DFT results

When rhombohedral Fe<sub>8</sub>Hf<sub>3</sub>Ta [R3m] is calculated with r2SCAN, the energy above hull is 5 meV/atom, the cohesive energy is 5.57 eV/atom, the states at Fermi level is 0.50 per eV per atom, the unenhanced Sommerfeld coefficient is 14.2 mJ/(mol K²), the density is 11.33 g/cm³ and the formation energy with spin-orbit coupling is -0.211 eV/atom.

When rhombohedral B<sub>2</sub>Rh<sub>7</sub>Sr<sub>3</sub> [R-3m] is calculated with r2SCAN, the energy above hull is 15 meV/atom, the cohesive energy is 5.08 eV/atom, the states at Fermi level is 0.60 per eV per atom, the unenhanced Sommerfeld coefficient is 17.2 mJ/(mol K²) and the density is 8.42 g/cm³.

We ran r2SCAN on monoclinic PdSc<sub>6</sub>Zn<sub>3</sub> [P2<sub>1</sub>/m] and found that its energy above hull is 67 meV/atom, its cohesive energy is 3.65 eV/atom, its states at Fermi level is 0.72 per eV per atom, its unenhanced Sommerfeld coefficient is 17.0 mJ/(mol K²) and its density is 4.88 g/cm³.

When tetragonal Al<sub>2</sub>HfMo<sub>2</sub> [P4/mbm] is calculated with r2SCAN, the energy above hull is 84 meV/atom, the cohesive energy is 5.25 eV/atom, the states at Fermi level is 0.31 per eV per atom, the unenhanced Sommerfeld coefficient is 3.70 mJ/(mol K²), the density is 8.61 g/cm³ and the formation energy with spin-orbit coupling is -0.293 eV/atom.

When orthorhombic Al<sub>4</sub>CoFeY<sub>2</sub> [Amm2] is calculated with r2SCAN, the energy above hull is 86 meV/atom, the cohesive energy is 4.41 eV/atom, the states at Fermi level is 0.69 per eV per atom, the unenhanced Sommerfeld coefficient is 12.96 mJ/(mol K²) and the density is 4.60 g/cm³.

We ran r2SCAN on orthorhombic IrPdZr<sub>3</sub> [Cmcm] and found that its energy above hull is 69 meV/atom, its cohesive energy is 6.32 eV/atom, its states at Fermi level is 0.89 per eV per atom, its unenhanced Sommerfeld coefficient is 10.50 mJ/(mol K²), its density is 9.96 g/cm³ and its formation energy with spin-orbit coupling is -0.660 eV/atom.

We ran r2SCAN on orthorhombic Nb<sub>3</sub>Sn<sub>2</sub>Ti<sub>3</sub> [Pmm2] and found that its energy above hull is 56 meV/atom, its cohesive energy is 5.25 eV/atom, its states at Fermi level is 1.10 per eV per atom, its unenhanced Sommerfeld coefficient is 20.80 mJ/(mol K²), its density is 7.44 g/cm³ and its formation energy with spin-orbit coupling is -0.270 eV/atom.

We ran r2SCAN on Y3IrAg [Fmmm] and found that its energy above hull is 59 meV/atom, its cohesive energy is 5.00 eV/atom, its states at Fermi level is 0.65 per eV per atom, its unenhanced Sommerfeld coefficient is 7.70 mJ/(mol K²), its density is 7.69 g/cm³ and its formation energy with spin-orbit coupling is -0.525 eV/atom.

When YMgRh4Ga2 [P4/mmm] is calculated with r2SCAN, the energy above hull is 34 meV/atom, the cohesive energy is 4.94 eV/atom, the states at Fermi level is 0.26 per eV per atom, the unenhanced Sommerfeld coefficient is 4.88 mJ/(mol K²) and the density is 9.09 g/cm³.

When tetragonal B<sub>2</sub>Hf<sub>2</sub>MgRu<sub>5</sub> [P4/mbm] is calculated with r2SCAN, the energy above hull is 29 meV/atom, the cohesive energy is 6.37 eV/atom, the states at Fermi level is 0.79 per eV per atom, the unenhanced Sommerfeld coefficient is 18.5 mJ/(mol K²), the density is 11.21 g/cm³ and the formation energy with spin-orbit coupling is -0.546 eV/atom.

We ran r2SCAN on TiPd6Cu [P4/mmm] and found that its energy above hull is 19 meV/atom, its cohesive energy is 4.53 eV/atom, its states at Fermi level is 0.77 per eV per atom, its unenhanced Sommerfeld coefficient is 14.48 mJ/(mol K²) and its density is 10.75 g/cm³.

When orthorhombic CaGa<sub>2</sub> [Imma] is calculated with r2SCAN, the energy above hull is 22 meV/atom, the cohesive energy is 3.17 eV/atom, the states at Fermi level is 0.26 per eV per atom, the unenhanced Sommerfeld coefficient is 1.80 mJ/(mol K²) and the density is 4.74 g/cm³.

When tetragonal EuFe<sub>2</sub>Si<sub>2</sub> [I4/mmm] is calculated with r2SCAN, the energy above hull is 32 meV/atom, the cohesive energy is 4.55 eV/atom, the states at Fermi level is 0.67 per eV per atom, the unenhanced Sommerfeld coefficient is 7.85 mJ/(mol K²) and the density is 6.51 g/cm³.

When orthorhombic GaNiPt<sub>3</sub> [Cmcm] is calculated with r2SCAN, the energy above hull is 5 meV/atom, the cohesive energy is 5.31 eV/atom, the states at Fermi level is 0.57 per eV per atom, the unenhanced Sommerfeld coefficient is 6.70 mJ/(mol K²), the density is 16.83 g/cm³ and the formation energy with spin-orbit coupling is -0.376 eV/atom.

We ran r2SCAN on MnCu4Au [Pmmm] and found that its energy above hull is 95 meV/atom, its cohesive energy is 3.73 eV/atom, its states at Fermi level is 0.33 per eV per atom, its unenhanced Sommerfeld coefficient is 4.62 mJ/(mol K²), its density is 10.68 g/cm³ and its formation energy with spin-orbit coupling is -0.025 eV/atom.

We ran r2SCAN on monoclinic Ag<sub>8</sub>CuZn<sub>2</sub> [C2/m] and found that its energy above hull is 58 meV/atom, its cohesive energy is 2.68 eV/atom, its states at Fermi level is 0.27 per eV per atom, its unenhanced Sommerfeld coefficient is 6.9 mJ/(mol K²) and its density is 9.86 g/cm³.

We ran r2SCAN on cubic BaPRh [P2<sub>1</sub>3] and found that its energy above hull is 0.0 meV/atom, its cohesive energy is 4.75 eV/atom, its states at Fermi level is 0.27 per eV per atom, its unenhanced Sommerfeld coefficient is 1.95 mJ/(mol K²) and its density is 6.56 g/cm³.

We ran r2SCAN on tetragonal Cu<sub>3</sub>F<sub>10</sub>Tl<sub>4</sub> [I4/mmm] and found that its energy above hull is 23 meV/atom, its cohesive energy is 3.58 eV/atom, its states at Fermi level is 0.13 per eV per atom, its unenhanced Sommerfeld coefficient is 5.3 mJ/(mol K²), its density is 7.77 g/cm³ and its formation energy with spin-orbit coupling is -1.841 eV/atom.

We ran r2SCAN on Ir6Zn5Sn [Immm] and found that its energy above hull is 29 meV/atom, its cohesive energy is 4.66 eV/atom, its states at Fermi level is 0.28 per eV per atom, its unenhanced Sommerfeld coefficient is 8.0 mJ/(mol K²), its density is 15.72 g/cm³ and its formation energy with spin-orbit coupling is -0.186 eV/atom.

When Sr4Au9Al13 [P-6m2] is calculated with r2SCAN, the energy above hull is 0.0 meV/atom, the cohesive energy is 3.89 eV/atom, the states at Fermi level is 0.34 per eV per atom, the unenhanced Sommerfeld coefficient is 20.5 mJ/(mol K²), the density is 7.94 g/cm³ and the formation energy with spin-orbit coupling is -0.671 eV/atom.

When tetragonal Hf<sub>2</sub>Pt<sub>9</sub>V [P4/mmm] is calculated with r2SCAN, the energy above hull is 12 meV/atom, the cohesive energy is 6.64 eV/atom, the states at Fermi level is 0.36 per eV per atom, the unenhanced Sommerfeld coefficient is 10.3 mJ/(mol K²), the density is 19.07 g/cm³ and the formation energy with spin-orbit coupling is -0.906 eV/atom.

We ran r2SCAN+rVV10 on hexagonal FGT (Fe3GeTe2) [P6<sub>3</sub>/mmc] and found that its energy above hull is 18 meV/atom, its cohesive energy is 4.05 eV/atom, its states at Fermi level is 0.38 per eV per atom, its unenhanced Sommerfeld coefficient is 5.34 mJ/(mol K²), its density is 7.05 g/cm³ and its formation energy with spin-orbit coupling is -0.075 eV/atom. In experiments on it, the density is 7.3 g/cm³ (hexagonal, calculated from X-ray cell).

We ran r2SCAN on La2Pd6GaSi [Pmmn] and found that its energy above hull is 53 meV/atom, its cohesive energy is 4.83 eV/atom, its states at Fermi level is 0.50 per eV per atom, its unenhanced Sommerfeld coefficient is 11.7 mJ/(mol K²) and its density is 8.48 g/cm³.

We ran r2SCAN on tetragonal CoMg<sub>3</sub>Sc<sub>4</sub> [P4/mmm] and found that its energy above hull is 13 meV/atom, its cohesive energy is 3.37 eV/atom, its states at Fermi level is 0.57 per eV per atom, its unenhanced Sommerfeld coefficient is 10.72 mJ/(mol K²) and its density is 3.01 g/cm³.

When orthorhombic RhSr<sub>4</sub>Zn<sub>3</sub> [Pmm2] is calculated with r2SCAN, the energy above hull is 25 meV/atom, the cohesive energy is 2.39 eV/atom, the states at Fermi level is 0.60 per eV per atom, the unenhanced Sommerfeld coefficient is 11.44 mJ/(mol K²) and the density is 4.53 g/cm³.

We ran r2SCAN on orthorhombic CuPd<sub>4</sub>V [Pmmm] and found that its energy above hull is 32 meV/atom, its cohesive energy is 4.36 eV/atom, its states at Fermi level is 0.57 per eV per atom, its unenhanced Sommerfeld coefficient is 8.10 mJ/(mol K²) and its density is 10.56 g/cm³.

When cubic Tl<sub>3</sub>Tm [Pm-3m] is calculated with r2SCAN (remark: 4f levels left out), the energy above hull is 0.0 meV/atom, the states at Fermi level is 0.47 per eV per atom, the unenhanced Sommerfeld coefficient is 4.40 mJ/(mol K²), the density is 12.54 g/cm³ and the formation energy with spin-orbit coupling is -0.266 eV/atom.

When Ca7In10 [R-3m] is calculated with r2SCAN, the energy above hull is 129 meV/atom, the cohesive energy is 2.73 eV/atom, the states at Fermi level is 0.41 per eV per atom, the unenhanced Sommerfeld coefficient is 16.3 mJ/(mol K²) and the density is 4.78 g/cm³.

When orthorhombic AlIn<sub>2</sub>Y<sub>3</sub> [Cmmm] is calculated with r2SCAN, the energy above hull is 61 meV/atom, the cohesive energy is 4.00 eV/atom, the states at Fermi level is 0.42 per eV per atom, the unenhanced Sommerfeld coefficient is 5.94 mJ/(mol K²) and the density is 5.69 g/cm³.

We ran r2SCAN on trigonal Au<sub>4</sub>Ba<sub>3</sub>Ga<sub>2</sub>Mg<sub>2</sub> [P-3m1] and found that its energy above hull is 91 meV/atom, its cohesive energy is 3.23 eV/atom, its states at Fermi level is 0.60 per eV per atom, its unenhanced Sommerfeld coefficient is 15.6 mJ/(mol K²), its density is 7.43 g/cm³ and its formation energy with spin-orbit coupling is -0.617 eV/atom.

We ran r2SCAN on orthorhombic CuFe<sub>2</sub>Pd<sub>6</sub> [Fmmm] and found that its energy above hull is 0.0 meV/atom, its cohesive energy is 4.37 eV/atom, its states at Fermi level is 0.55 per eV per atom, its unenhanced Sommerfeld coefficient is 11.70 mJ/(mol K²) and its density is 10.64 g/cm³.

We ran r2SCAN on tetragonal CoGa<sub>4</sub>Ni<sub>3</sub>Y<sub>2</sub> [P-4m2] and found that its energy above hull is 44 meV/atom, its cohesive energy is 4.38 eV/atom, its states at Fermi level is 0.61 per eV per atom, its unenhanced Sommerfeld coefficient is 14.3 mJ/(mol K²) and its density is 7.16 g/cm³.